Computed values

Calculations on orthorhombic KSrVO4 in P212121 (T = 600 K) with r2SCAN meta-GGA yield a thermal-conductivity-weighted median phonon group velocity of 2.7 km/s. Calculations on ZnGeO3 ilmenite with DFT (PBEsol) yield a lowest optical-branch frequency at the BZ center (negative for an imaginary mode) of 125.8 1/cm, an ε_∞ (isotropic average) of 4.466, a mean long-wavelength refractive index of 2.113 and a double refraction (n_e − n_o) of -0.047. Calculations on orthorhombic BaGa2Ge2 in Cmcm with r2SCAN meta-GGA yield a plasma frequency of 2.15 eV, an RMS Fermi velocity of 6.20 ×10⁵ m/s, a ρ_0λ product of 69.8 ×10⁻¹⁶ Ω m², a smallest principal plasma frequency of 1.69 eV, a maximum plasma frequency of 2.46 eV and a resistivity–mean free path product along the best axis of 58.2 ×10⁻¹⁶ Ω m². Calculations on monoclinic IrSiTe in P21/c with HSE06 hybrid DFT yield a computed bandgap of 1.6 eV. Calculations on the (001) surface of Ba5Bi2O10 in Cc (ending in half a plane of O over Ba and O, from the bulk band edges) with r2SCAN meta-GGA yield a conduction band minimum below the vacuum level of 1.3 eV. With HSE06 hybrid DFT, we obtain for an Os dopant on a Si site (Os_Si) in amorphous Si0.3333O0.6667 (remark: this method failed its lab check; a learned potential made the glass; HSE06 spreads holes too much in silica) a std. dev. of the +2/+1 charge transition level (above VBM, over sites) of 0.13 eV, a std. dev. of the +1/0 charge transition level (above VBM, over sites) of 0.28 eV, a std. dev. of the 0/-1 charge transition level (above VBM, over sites) of 0.20 eV and a std. dev. of the -1/-2 charge transition level (above VBM, over sites) of 1.00 eV. With r2SCAN meta-GGA, we obtain for Ag2Ga4Al3 in P-1 a ρλ along the worst axis of 13.7 ×10⁻¹⁶ Ω m². With r2SCAN meta-GGA, we obtain for orthorhombic Ca2MnGaS5 in Cmc21 a largest on-site spin moment (sphere-integrated) of 3.72 Bohr magnetons and an altermagnetic stabilisation energy, min E_other − min E_AM of -21 meV per magnetic atom. With r2SCAN with spin–orbit coupling, we obtain for triclinic C2H12N2O7P2 in P-1 a spin splitting ΔE_VB of 0.00 meV, a k-linear spin-splitting coefficient of the valence band of 0.00 eV Å, a spin-splitting energy ΔE (CB) of 0.00 meV and a spin-splitting coefficient α for conduction electrons of 0.00 eV Å. With r2SCAN meta-GGA, we obtain for AlB2-type CaGa2 in P6/mmm an EFG tensor eigenvalue V_zz for Ca of 0.10 ×10²¹ V/m², a η_Q(Ca) of 0.00, an absolute value of eQV_zz/h at the calcium nucleus of 0.097 MHz, a highest nuclear quadrupole resonance frequency of calcium of 0.021 MHz, an EFG tensor eigenvalue V_zz for Ga of 5.34 ×10²¹ V/m² and a η_Q(Ga) of 0.00. Calculations on LaV2O6 in C2/m (+3% biaxial strain in the (010) plane) with vdW-DF yield a net spin moment of 0.1 μ_B/atom. With r2SCAN meta-GGA, we obtain for cubic Ba2RuZnO6 in Fm-3m (+2% strain along [111], no Poisson relaxation) (remark: not the ground state) a mean nearest-neighbour distance of 2.138 Å, a shortest O–neighbor distance in the first coordination shell of 1.935 Å and a largest O–ligand distance in the first coordination shell of 2.126 Å.